DFT results

r2SCAN+rVV10 gives InSn2S4 (Cmmm, no. 65) an a-axis plasma energy ħω_p of 3.67 eV, a b-axis plasma frequency of 4.15 eV, a c-axis plasma energy ħω_p of 3.77 eV and a ħω_p (largest principal component) of 4.15 eV.